First-principles data

crystal	symmetry	case	theory	remark	result
Li₈Cu	C2/m	with the lattice vectors of Ag₈Cu	WC	-	DOS near EF (about ±0.2 eV) 0.424 states/eV per atom
ScAg₅As	P4/mmm	+2% equibiaxial strain in (001), other strain components zero	PBEsol	-	DOS near EF (about ±0.2 eV) 0.527 states/eV per atom; E_strained − E_unstrained 8.504 meV atom⁻¹; mean in-plane stress (negative in compression) 3.489 GPa
CuSe	Pmmn	with the lattice vectors of CuTe	OFR2	-	DOS near EF (about ±0.2 eV) 0.701 states/eV per atom
LaPd₂Au₄	I4/mmm	-	r²SCAN	-	DOS near EF (about ±0.2 eV) 0.367 states/eV per atom
Zr2Ni4GaSb	P-3m1	-	r²SCAN	-	DOS near EF (about ±0.2 eV) 0.506 states/eV per atom
Ir₂Rh	Immm	(001)-oriented surface, 4.0-Å-thick slab	r2SCAN+SOC	-	DOS near EF (about ±0.2 eV) 1.693 states/eV per atom
ZrIn₂Ga	I4/mmm	-	HISS+SOC	-	DOS near EF (about ±0.2 eV) 0.232 states/eV per atom; average electron speed at the Fermi level 9.113 10⁵ m/s
IrCo₂Al₃	Cmmm	-	LDA	-	DOS near EF (about ±0.2 eV) 0.451 states/eV per atom
MoAu₆Al	P4/mmm	-	PBEsol	not the ground state	DOS near EF (about ±0.2 eV) 0.675 states/eV per atom; spin polarisation in the vicinity of the Fermi level -19.24 %; VRH shear modulus G 25.95 GPa; E_Hill 74.00 GPa; second-order elastic constant C11 186.6 GPa; second-order elastic constant C12 147.7 GPa
Ti₃S₃Se₂Te	R3	+3.6% uniaxial deformation along [0001], cell otherwise fixed	AM05	-	DOS near EF (about ±0.2 eV) 0.350 states/eV per atom
B20 NiSi	-	-2% isotropic strain within the (001) plane	r²SCAN	-	DOS near EF (about ±0.2 eV) 0.287 states/eV per atom; E_strained − E_unstrained 4.416 meV atom⁻¹; mean in-plane stress (negative in compression) -2.969 GPa
ZrHfZn4	F-43m	on the lattice of ZrTiZn4	r²SCAN	-	DOS near EF (about ±0.2 eV) 1.136 states/eV per atom